Simulation summary

Fe3CoNi6 (010) surface in P2_1/m, 8.0 Å thick film
functional: r2SCAN
surface energy σ: 2.2 J/m²

InGa2PAs2 in Imm2
functional: r2SCAN
formation energy from the elements: -0.4 eV/atom

amorphous Ge22Te78
functional: r2SCAN+rVV10
remark: a learned potential made the glass; this method failed its lab check; its conductivities tend to be low
Allen–Feldman thermal conductivity κ_AF at room temperature: 0.128 W m-1 K-1
thermal diffusivity a (T = 300 K): 0.112 mm²/s

Ba2ZnSbN in P2_1/m
functional: r2SCAN+rVV10
electron m* at 14° relative to [101]: 0.51 m_e
electron effective mass along b: 0.71 m_e
m_e* along [10−1]: 2.7 m_e

CoRh3Bi8 in P1
functional: r2SCAN+rVV10
average volume per atom: 24 A^3/atom

Bi3CuGe5MoO18 in P1
functional: r2SCANh
calculated band-gap energy: 1.8 eV

(BixAs1−x)2Te3 (x = 0.7335) in R-3m, randomly mixed alloy
functional: r2SCAN+rVV10
average Bi–Te bond length: 3.15 Å
average As–Te bond length: 3.00 Å

PoSe in P1
functional: r2SCAN+rVV10
number of 6p electrons per polonium atom in filled states: 3.7
occupied Po 6p band centre relative to the VBM: -3.04 eV
number of 4p electrons per selenium atom in filled states: 4.3
occupied Se 4p band centre relative to the VBM: -3.21 eV

InPd2Ga in Cmcm
functional: PET-OMat-S (machine-learned potential)
lowest optical phonon frequency at Γ (imaginary shown as negative): 24.71 1/cm

Nb3Fe3C in Fd-3m
functional: PBEsol
modulus of rigidity: 127 GPa
Young's modulus: 328 GPa

hexagonal MoTe2(0001)/cubic CdSe(110) interface
functional: r2SCAN+rVV10
work of separation (WoS): 0.25 J/m²
shortest interatomic distance across the interface: 3.58 Å
interface dipole (ID): -0.23 eV

C30H40Br2O2S2 in P-1
functional: r2SCAN+rVV10 shifted to the HSE06 gap
lowest photon energy with direct absorption coefficient α_dir ≥ 1 μm⁻¹: 4.36 eV
calculated onset–gap separation (E_onset − E_gap): 0.39 eV
lowest photon energy with direct absorption coefficient α_dir ≥ 10 μm⁻¹: 4.43 eV
direct contribution to the absorption coefficient at 589 nm: 0.00 per μm
ideal solar conversion efficiency of a 0.5 micron thick PV cell without phonon-assisted absorption: 0.0 %

K2ZnSe2 in Ibam
functional: r2SCAN+rVV10
modulus of rigidity: 12 GPa
Young's modulus: 30 GPa

Bi3SbSe2Te4 in Pm
functional: evGW0@r2SCAN
calculated band-gap energy: 0.5 eV

xenotime-type ScPO4, manganese replacing scandium
functional: r2SCAN with HSE06 band edges
no-phonon line energy for electron trapping by the defect in charge state 0: 4.65 eV
d_FC (electron capture, initial charge state 0): 1.22 eV
⟨ħω⟩ (e⁻ capture, initial q = 0): 82 meV
lower-bound Huang-Rhys factor for capture of an electron by the defect with charge 0: 14.9
classical barrier for electron capture by multiphonon emission at a center of charge 0: 2.40 eV
emission peak energy for radiative electron capture in charge state 0: 3.42 eV

a-SiO2/largely crystalline HfO2 with a dipole layer of mixed oxide, 50% Ba plus 50% Tl
functional: r2SCAN
remark: a learned potential made the glass
ΔV_T: -1.198 V
additional thickness: 2.856 Å
energy per cation relative to the crystalline oxide: -1.027 eV